First-principles data

| Crystal | Symmetry | Functional | Result |
|---|---|---|---|
| Ta2RuRh | C2/m | r2SCAN | mean Bader basin volume (Ta) 13.9 Å³; mean Bader basin volume (Ru) 18.1 Å³; mean Bader basin volume (Rh) 17.4 Å³ |
| Zr2Rh2Cu2InAl | P-4m2 | r2SCAN | mean Bader basin volume (Zr) 13.3 Å³; mean Bader basin volume (Rh) 22.2 Å³; mean Bader basin volume (Cu) 15.3 Å³; mean Bader basin volume (In) 17.9 Å³; mean Bader basin volume (Al) 9.1 Å³ |
| BaCu5P3 | Cmcm | r2SCAN | mean Bader basin volume (Ba) 23.7 Å³; mean Bader basin volume (Cu) 12.2 Å³; mean Bader basin volume (P) 18.8 Å³ |
| Cu3(SeO3)2Cl2 | C2/m | r²SCAN+U+rVV10 | mean Bader basin volume (Cu) 10.5 Å³; mean Bader basin volume (Se) 15.5 Å³; mean Bader basin volume (Cl) 28.5 Å³; mean Bader basin volume (O) 12.5 Å³ |
| Na3Ca2ZrO6 | C2/m | r2SCAN | mean Bader basin volume (Na) 8.4 Å³; mean Bader basin volume (Ca) 11.5 Å³; mean Bader basin volume (Zr) 10.2 Å³; mean Bader basin volume (O) 16.8 Å³ |
| K6ZnBi5 | Pmmn | r²SCAN+rVV10 | mean Bader basin volume (K) 25.4 Å³; mean Bader basin volume (Zn) 24.8 Å³; mean Bader basin volume (Bi) 59.7 Å³ |
| HfMnFe | Imma | r2SCAN | mean Bader basin volume (Hf) 14.6 Å³; mean Bader basin volume (Mn) 14.3 Å³; mean Bader basin volume (Fe) 14.9 Å³ |
| KAu3S2 | P-3m1 | r²SCAN+rVV10 | mean Bader basin volume (K) 22.8 Å³; mean Bader basin volume (Au) 27.1 Å³; mean Bader basin volume (S) 24.3 Å³ |
| Ti3Ru4Zn | P4/mmm | r2SCAN | mean Bader basin volume (Ti) 9.0 Å³; mean Bader basin volume (Ru) 18.7 Å³; mean Bader basin volume (Zn) 11.3 Å³ |
| Sr2Pt7O18 | P-1 | r2SCAN | mean Bader basin volume (Sr) 16.4 Å³; mean Bader basin volume (Pt) 12.1 Å³; mean Bader basin volume (O) 11.0 Å³ |
| V3Cr2Ni | P4/mmm | r2SCAN | mean Bader basin volume (V) 11.1 Å³; mean Bader basin volume (Cr) 13.7 Å³; mean Bader basin volume (Ni) 14.7 Å³ |
| InTi4N3 | P63/mmc | r2SCAN | mean Bader basin volume (In) 23.8 Å³; mean Bader basin volume (Ti) 9.1 Å³; mean Bader basin volume (N) 11.5 Å³ |
| La4AuO4I3 | Amm2 | r²SCAN+rVV10 | mean Bader basin volume (La) 19.8 Å³; mean Bader basin volume (Au) 35.2 Å³; mean Bader basin volume (O) 13.3 Å³; mean Bader basin volume (I) 40.8 Å³ |
| Sr2ThHfP4 | P2/m | r²SCAN+rVV10 | mean Bader basin volume (Sr) 19.0 Å³; mean Bader basin volume (Th) 21.6 Å³; mean Bader basin volume (Hf) 14.4 Å³; mean Bader basin volume (P) 31.6 Å³ |
| Ca12Zn6Ga | Im-3 | r2SCAN | mean Bader basin volume (Ca) 18.8 Å³; mean Bader basin volume (Zn) 45.1 Å³; mean Bader basin volume (Ga) 67.1 Å³ |
| CsRu(SO4)2 | C2/m | r2SCAN | mean Bader basin volume (Cs) 36.0 Å³; mean Bader basin volume (Ru) 12.0 Å³; mean Bader basin volume (S) 3.6 Å³; mean Bader basin volume (O) 15.0 Å³ |
| PrFe2Ge2 | I4/mmm | r2SCAN | mean Bader basin volume (Pr) 19.9 Å³; mean Bader basin volume (Fe) 14.1 Å³; mean Bader basin volume (Ge) 20.5 Å³ |
| La2Sc2O5 | Imma | r2SCAN | mean Bader basin volume (La) 20.4 Å³; mean Bader basin volume (Sc) 11.4 Å³; mean Bader basin volume (O) 13.5 Å³ |
| LaRhCuAl2 | P4/nmm | r2SCAN | mean Bader basin volume (La) 21.8 Å³; mean Bader basin volume (Rh) 24.8 Å³; mean Bader basin volume (Cu) 25.0 Å³; mean Bader basin volume (Al) 10.9 Å³ |
| USnTe | P4/nmm | r²SCAN+rVV10 | mean Bader basin volume (U) 22.9 Å³; mean Bader basin volume (Sn) 28.0 Å³; mean Bader basin volume (Te) 34.0 Å³ |
| KSn2(AsO4)3 | R-3c | r2SCAN | mean Bader basin volume (K) 21.0 Å³; mean Bader basin volume (Sn) 9.6 Å³; mean Bader basin volume (As) 7.8 Å³; mean Bader basin volume (O) 17.1 Å³ |
| Sc3HfAl8 | P3m1 | r2SCAN | mean Bader basin volume (Sc) 12.5 Å³; mean Bader basin volume (Hf) 18.9 Å³; mean Bader basin volume (Al) 19.5 Å³ |
| C17H17N3O | P21 | r²SCAN+rVV10 | mean Bader basin volume (C) 9.4 Å³; mean Bader basin volume (H) 6.8 Å³; mean Bader basin volume (O) 13.5 Å³; mean Bader basin volume (N) 13.6 Å³ |
| C16H17NO5 | P-1 | r²SCAN+rVV10 | mean Bader basin volume (C) 9.4 Å³; mean Bader basin volume (H) 5.2 Å³; mean Bader basin volume (O) 16.3 Å³; mean Bader basin volume (N) 12.7 Å³ |